orthorhombic BaYAgTe3 (Cmcm); r2SCAN + SOC (remark: The undoped crystal's own electrons and holes change the coefficient by 10 μV/K or more up to 10¹⁸ per cm³ at 900 K, and the second set's often at heavier doping and lower temperature too. Those values hang on the gap, and on giving electrons and holes the same relaxation time. r2SCAN usually makes a gap too narrow. HSE06 gives these bands a gap of 1.09 eV); undoped a-axis Seebeck coefficient at 600 K -64 uV/K; undoped a-axis Seebeck coefficient at 900 K -108 uV/K; thermoelectric power of the undoped crystal parallel to the b axis at 600 K 40 uV/K; thermoelectric power of the undoped crystal parallel to the b axis at 900 K 41 uV/K; thermopower S (undoped, c direction, 600 K) 361 uV/K; thermopower S (undoped, c direction, 900 K) 274 uV/K
orthorhombic Rb2SnAs2 (Ibam); r2SCAN + SOC (remark: The undoped crystal's own electrons and holes change the coefficient by 10 μV/K or more up to 10¹⁸ per cm³ at 900 K, and the second set's often at heavier doping and lower temperature too. Those values hang on the gap, and on giving electrons and holes the same relaxation time. r2SCAN usually makes a gap too narrow); thermopower S (undoped, T = 600 K) -393 uV/K; thermopower S (undoped, T = 900 K) -337 uV/K
orthorhombic ZrGeTe4 (Cmc2_1); r2SCAN + SOC (remark: The undoped crystal's own electrons and holes change the coefficient by 10 μV/K or more up to 10¹⁹ per cm³ at 600 K and up to 10¹⁹ at 900 K, and the second set's often at heavier doping and lower temperature too. Those values, of which some even have their sign reversed, hang on the gap, and on giving electrons and holes the same relaxation time. r2SCAN usually makes a gap too narrow. HSE06 gives these bands a gap of 0.62 eV); thermopower S (undoped, c direction, 300 K) 174 uV/K; thermopower S (undoped, c direction, 600 K) 64 uV/K
monoclinic BiSe2 (C2/m); HSE06 + SOC; intrinsic Seebeck coefficient along the least conductive principal axis at room temperature 159 uV/K; intrinsic Seebeck coefficient along the least conductive principal axis at 600 K 94 uV/K; intrinsic Seebeck coefficient along the least conductive principal axis at 900 K 55 uV/K
rhombohedral Bi3O3S (R-3); r2SCAN + SOC (remark: The undoped crystal's own electrons and holes change the coefficient by 10 μV/K or more up to 10²¹ per cm³ at 300 K, up to 10²¹ at 600 K and up to 10²¹ at 900 K, and the second set's often at heavier doping and lower temperature too. Those values hang on the overlap, and on giving electrons and holes the same relaxation time. r2SCAN can close a real gap. HSE06 gives these bands no gap); undoped a-axis Seebeck coefficient at room temperature -12 uV/K; undoped a-axis Seebeck coefficient at 600 K -19 uV/K; undoped a-axis Seebeck coefficient at 900 K -19 uV/K; thermopower S (undoped, c direction, 300 K) 58 uV/K; thermopower S (undoped, c direction, 600 K) 72 uV/K; thermopower S (undoped, c direction, 900 K) 76 uV/K
tetragonal AgCuIn2Se4 (I-4); r2SCAN + SOC (remark: The undoped crystal's own electrons and holes change the coefficient by 10 μV/K or more up to 10¹⁸ per cm³ at 300 K, up to 10¹⁹ at 600 K and up to 10²⁰ at 900 K, and the second set's often at heavier doping and lower temperature too. Those values, of which some even have their sign reversed, hang on the gap, and on giving electrons and holes the same relaxation time. r2SCAN usually makes a gap too narrow. HSE06 gives these bands a gap of 0.77 eV); undoped a-axis Seebeck coefficient at room temperature -170 uV/K; undoped a-axis Seebeck coefficient at 600 K -108 uV/K; undoped a-axis Seebeck coefficient at 900 K -88 uV/K; thermopower S (undoped, c direction, 300 K) -161 uV/K; thermopower S (undoped, c direction, 600 K) -101 uV/K; thermopower S (undoped, c direction, 900 K) -81 uV/K
TbIrSi3 (I4mm); HSE06; undoped a-axis Seebeck coefficient at room temperature 2 uV/K; undoped a-axis Seebeck coefficient at 600 K 4 uV/K; undoped a-axis Seebeck coefficient at 900 K 3 uV/K; thermopower S (undoped, c direction, 300 K) 3 uV/K; thermopower S (undoped, c direction, 600 K) 7 uV/K; thermopower S (undoped, c direction, 900 K) 10 uV/K
orthorhombic SrRh2Ga2 (Fddd); r2SCAN + SOC (remark: The undoped crystal's own electrons and holes change the coefficient by 10 μV/K or more up to 10¹⁹ per cm³ at 300 K, up to 10²⁰ at 600 K and up to 10²¹ at 900 K, and the second set's often at heavier doping and lower temperature too. Those values, of which some even have their sign reversed, hang on the gap, and on giving electrons and holes the same relaxation time. HSE06 gives these bands a gap of 0.05 eV); undoped a-axis Seebeck coefficient at room temperature 40 uV/K; undoped a-axis Seebeck coefficient at 600 K 86 uV/K; undoped a-axis Seebeck coefficient at 900 K 42 uV/K; thermoelectric power of the undoped crystal parallel to the b axis at room temperature -42 uV/K; thermoelectric power of the undoped crystal parallel to the b axis at 600 K -11 uV/K; thermoelectric power of the undoped crystal parallel to the b axis at 900 K 14 uV/K
hexagonal Cs2Ni3S4 (P6_3/mmc); r2SCAN + SOC (remark: The undoped crystal's own electrons and holes change the coefficient by 10 μV/K or more up to 10¹⁹ per cm³ at 900 K, and the second set's often at heavier doping and lower temperature too. Those values, of which some even have their sign reversed, hang on the gap, and on giving electrons and holes the same relaxation time. r2SCAN usually makes a gap too narrow); undoped a-axis Seebeck coefficient at 600 K -559 uV/K; undoped a-axis Seebeck coefficient at 900 K -479 uV/K
tetragonal Pt5TlAs (P4/mmm); r2SCAN + SOC (remark: The undoped crystal's own electrons and holes change the coefficient by 10 μV/K or more up to 10²⁰ per cm³ at 300 K, up to 10²¹ at 600 K and up to 10²¹ at 900 K, and the second set's often at heavier doping and lower temperature too. Those values, of which some even have their sign reversed, hang on the overlap, and on giving electrons and holes the same relaxation time. r2SCAN can close a real gap. HSE06 gives these bands no gap); undoped a-axis Seebeck coefficient at room temperature 1 uV/K; undoped a-axis Seebeck coefficient at 600 K 2 uV/K; undoped a-axis Seebeck coefficient at 900 K 0 uV/K; thermopower S (undoped, c direction, 300 K) -7 uV/K; thermopower S (undoped, c direction, 600 K) -13 uV/K; thermopower S (undoped, c direction, 900 K) -19 uV/K
monoclinic Na5NpO6 (C2/m); r2SCAN + SOC (remark: The undoped crystal's own electrons and holes change the coefficient by 10 μV/K or more up to 10¹⁹ per cm³ at 900 K, and the second set's often at heavier doping and lower temperature too. Those values hang on the gap, and on giving electrons and holes the same relaxation time. r2SCAN usually makes a gap too narrow. HSE06 gives these bands a gap of 2.94 eV; The holes are so heavy that they may hop rather than move in bands, which the calculation assumes); thermopower S (undoped, T = 600 K) 1077 uV/K; thermopower S (undoped, T = 900 K) 747 uV/K
monoclinic ordered SnTe0.25S0.75 (Pm); r2SCAN + SOC (remark: The undoped crystal's own electrons and holes change the coefficient by 10 μV/K or more up to 10¹⁸ per cm³ at 600 K and up to 10¹⁹ at 900 K, and the second set's often at heavier doping and lower temperature too. Those values hang on the gap, and on giving electrons and holes the same relaxation time. r2SCAN usually makes a gap too narrow. HSE06 gives these bands a gap of 0.66 eV); Seebeck coefficient along the maximum-conductivity direction at zero doping and T = 300 K 761 uV/K; Seebeck coefficient along the maximum-conductivity direction at zero doping and T = 600 K 419 uV/K; Seebeck coefficient along the maximum-conductivity direction at zero doping and T = 900 K 287 uV/K; intrinsic thermopower along the second most conductive direction at room temperature -415 uV/K; intrinsic thermopower along the second most conductive direction at 600 K -196 uV/K; intrinsic thermopower along the second most conductive direction at 900 K -132 uV/K